compound & symmetry & functional & Neel temperature [K] & mean field temperature [K] & Curie Weiss temperature [K] & magnon bandwidth [meV] & fastest magnon speed [km/s] \\
\hline
Ca$_{3}$Fe$_{2}$O$_{5}$Br$_{2}$ & I4/mmm & r2SCAN & 608 & 1230 & -1230 & 138 & 50 \\